Simulation summary

Task: estimate the MACE-MPA-0+D3(BJ) (machine-learned potential) result for monoclinic ZrGeSi4O12 (C2, monoclinic).
Answer: unit cell volume 488.6 Å³ and number of atoms in the cell 36

Task: estimate the EAM (force field) result for CoAl (R-3m).
Answer: cell volume V (hexagonal axes, Z = 3) 65.63 Å³

Q: What does DFT (PBEsol) give for tetragonal MnCo3 (P4/mmm, tetragonal)?
A: The cell volume is 87.31 Å³ and the number of formula units Z is 2.

Q: What does MACE-MPA-0 (machine-learned potential) give for hexagonal AgSn (P-6m2, hexagonal)?
A: The volume of the conventional unit cell is 45.32 Å³ and the number of atoms in the cell is 2.

Q: What does DFT (PBE) give for SnGe (P63mc)?
A: The unit cell volume is 119.3 Å³ and the number of atoms in the cell is 4.

Q: What does r2SCAN meta-GGA give for monoclinic Ga3PAs2 (Cc, monoclinic)?
A: The conventional cell volume is 524.4 Å³ and the number of atoms in the cell is 24.

Task: estimate the r2SCAN meta-GGA result for Au.
Answer: unit cell volume 70.30 Å³, number of atoms in the cell 4 and volume per atom 17.57 Å³

Task: estimate the r2SCAN meta-GGA result for orthorhombic La2PdSi3 (Fmmm, orthorhombic).
Answer: unit-cell volume (48 atoms) 1059 Å³